r²SCAN+rVV10 gives CdPSb [C2] a phonon contribution to the entropy (T = 50 K) of 20.4 J/(mol K), a phonon contribution to the entropy (T = 100 K) of 48.0 J/(mol K), a phonon contribution to the entropy (T = 200 K) of 88.2 J/(mol K), a phonon contribution to the entropy (T = 298 K) of 115.2 J/(mol K), a phonon contribution to the entropy (T = 600 K) of 165.6 J/(mol K) and a phonon contribution to the entropy (T = 1000 K) of 203.4 J/(mol K).
r²SCAN predicts that antifluorite dirhodium phosphide (Rh2P) has a phonon contribution to the entropy (T = 50 K) of 4.5 J/(mol K), a phonon contribution to the entropy (T = 100 K) of 20.1 J/(mol K), a phonon contribution to the entropy (T = 200 K) of 53.4 J/(mol K), a phonon contribution to the entropy (T = 298 K) of 78.6 J/(mol K), a phonon contribution to the entropy (T = 600 K) of 127.8 J/(mol K) and a phonon contribution to the entropy (T = 1000 K) of 165.3 J/(mol K).
r²SCAN+rVV10 gives AsBa2GaO [P2_1/m] a phonon contribution to the entropy (T = 50 K) of 31.0 J/(mol K), a phonon contribution to the entropy (T = 100 K) of 80.0 J/(mol K), a phonon contribution to the entropy (T = 200 K) of 149.5 J/(mol K), a phonon contribution to the entropy (T = 298 K) of 195.0 J/(mol K), a phonon contribution to the entropy (T = 600 K) of 279.0 J/(mol K) and a phonon contribution to the entropy (T = 1000 K) of 342.0 J/(mol K).
r²SCAN predicts that magnesium cobalt sulfide (MgCo2S4) [Fd-3m] has a phonon contribution to the entropy (T = 50 K) of 5.6 J/(mol K), a phonon contribution to the entropy (T = 100 K) of 29.4 J/(mol K), a phonon contribution to the entropy (T = 200 K) of 94.5 J/(mol K), a phonon contribution to the entropy (T = 298 K) of 149.8 J/(mol K), a phonon contribution to the entropy (T = 600 K) of 261.8 J/(mol K) and a phonon contribution to the entropy (T = 1000 K) of 348.6 J/(mol K).
r²SCAN gives La4O4Se3 [Amm2] a phonon contribution to the entropy (T = 50 K) of 37 J/(mol K), a phonon contribution to the entropy (T = 100 K) of 114 J/(mol K), a phonon contribution to the entropy (T = 200 K) of 244 J/(mol K), a phonon contribution to the entropy (T = 298 K) of 338 J/(mol K), a phonon contribution to the entropy (T = 600 K) of 518 J/(mol K) and a phonon contribution to the entropy (T = 1000 K) of 656 J/(mol K).
r²SCAN+rVV10 gives GeSi2Se6 [C2/c] a phonon contribution to the entropy (T = 50 K) of 50.4 J/(mol K), a phonon contribution to the entropy (T = 100 K) of 123.3 J/(mol K), a phonon contribution to the entropy (T = 200 K) of 234.0 J/(mol K), a phonon contribution to the entropy (T = 298 K) of 311.4 J/(mol K), a phonon contribution to the entropy (T = 600 K) of 459.9 J/(mol K) and a phonon contribution to the entropy (T = 1000 K) of 572.4 J/(mol K).
r²SCAN+U gives Ruddlesden-Popper F7K3Ni2 a phonon contribution to the entropy (T = 50 K) of 22 J/(mol K), a phonon contribution to the entropy (T = 100 K) of 92 J/(mol K), a phonon contribution to the entropy (T = 200 K) of 229 J/(mol K), a phonon contribution to the entropy (T = 298 K) of 330 J/(mol K), a phonon contribution to the entropy (T = 600 K) of 527 J/(mol K) and a phonon contribution to the entropy (T = 1000 K) of 677 J/(mol K).
r²SCAN predicts that Mg2ZnWN4 [I-42m] has a phonon contribution to the entropy (T = 50 K) of 7.2 J/(mol K), a phonon contribution to the entropy (T = 100 K) of 32.0 J/(mol K), a phonon contribution to the entropy (T = 200 K) of 88.0 J/(mol K), a phonon contribution to the entropy (T = 298 K) of 138.4 J/(mol K), a phonon contribution to the entropy (T = 600 K) of 253.6 J/(mol K) and a phonon contribution to the entropy (T = 1000 K) of 349.6 J/(mol K).
r²SCAN+U predicts that BCrF6In [P1] has a phonon contribution to the entropy (T = 50 K) of 47.7 J/(mol K), a phonon contribution to the entropy (T = 100 K) of 106.2 J/(mol K), a phonon contribution to the entropy (T = 200 K) of 193.5 J/(mol K), a phonon contribution to the entropy (T = 298 K) of 258.3 J/(mol K), a phonon contribution to the entropy (T = 600 K) of 391.5 J/(mol K) and a phonon contribution to the entropy (T = 1000 K) of 499.5 J/(mol K).
r²SCAN+U gives Ni2MnTi3(PO4)6 [R3] a phonon contribution to the entropy (T = 50 K) of 32 J/(mol K), a phonon contribution to the entropy (T = 100 K) of 130 J/(mol K), a phonon contribution to the entropy (T = 200 K) of 364 J/(mol K), a phonon contribution to the entropy (T = 298 K) of 572 J/(mol K), a phonon contribution to the entropy (T = 600 K) of 1051 J/(mol K) and a phonon contribution to the entropy (T = 1000 K) of 1469 J/(mol K).
r²SCAN gives lithium iron nitride (Li3FeN2) [Ibam] a phonon contribution to the entropy (T = 50 K) of 1.8 J/(mol K), a phonon contribution to the entropy (T = 100 K) of 11.4 J/(mol K), a phonon contribution to the entropy (T = 200 K) of 46.8 J/(mol K), a phonon contribution to the entropy (T = 298 K) of 84.0 J/(mol K), a phonon contribution to the entropy (T = 600 K) of 171.0 J/(mol K) and a phonon contribution to the entropy (T = 1000 K) of 243.6 J/(mol K).
r²SCAN+U gives Ca2FeAlO5 [Ima2] a phonon contribution to the entropy (T = 50 K) of 7.2 J/(mol K), a phonon contribution to the entropy (T = 100 K) of 36.0 J/(mol K), a phonon contribution to the entropy (T = 200 K) of 107.1 J/(mol K), a phonon contribution to the entropy (T = 298 K) of 168.3 J/(mol K), a phonon contribution to the entropy (T = 600 K) of 303.3 J/(mol K) and a phonon contribution to the entropy (T = 1000 K) of 412.2 J/(mol K). In the lab, Ca2FeAlO5 (Ima2) shows a standard entropy of 326 J/(mol K) for Ca4Al2Fe2O10 (298 K).
r²SCAN predicts that Ba5O21Y8Zn4 [I4/m] has a phonon contribution to the entropy (T = 50 K) of 65 J/(mol K), a phonon contribution to the entropy (T = 100 K) of 243 J/(mol K), a phonon contribution to the entropy (T = 200 K) of 612 J/(mol K), a phonon contribution to the entropy (T = 298 K) of 908 J/(mol K), a phonon contribution to the entropy (T = 600 K) of 1512 J/(mol K) and a phonon contribution to the entropy (T = 1000 K) of 1980 J/(mol K).
r²SCAN predicts that CoSnZr [P-62m] has a phonon contribution to the entropy (T = 50 K) of 7.8 J/(mol K), a phonon contribution to the entropy (T = 100 K) of 31.2 J/(mol K), a phonon contribution to the entropy (T = 200 K) of 71.7 J/(mol K), a phonon contribution to the entropy (T = 298 K) of 99.0 J/(mol K), a phonon contribution to the entropy (T = 600 K) of 149.7 J/(mol K) and a phonon contribution to the entropy (T = 1000 K) of 187.8 J/(mol K).
r²SCAN+rVV10 gives OSb2Sr3 [Cmcm] a phonon contribution to the entropy (T = 50 K) of 42.6 J/(mol K), a phonon contribution to the entropy (T = 100 K) of 103.8 J/(mol K), a phonon contribution to the entropy (T = 200 K) of 187.8 J/(mol K), a phonon contribution to the entropy (T = 298 K) of 243.0 J/(mol K), a phonon contribution to the entropy (T = 600 K) of 344.4 J/(mol K) and a phonon contribution to the entropy (T = 1000 K) of 420.0 J/(mol K).
r²SCAN predicts that AlGe2NdO7 [P2_1/c] has a phonon contribution to the entropy (T = 50 K) of 10 J/(mol K), a phonon contribution to the entropy (T = 100 K) of 44 J/(mol K), a phonon contribution to the entropy (T = 200 K) of 122 J/(mol K), a phonon contribution to the entropy (T = 298 K) of 192 J/(mol K), a phonon contribution to the entropy (T = 600 K) of 349 J/(mol K) and a phonon contribution to the entropy (T = 1000 K) of 480 J/(mol K).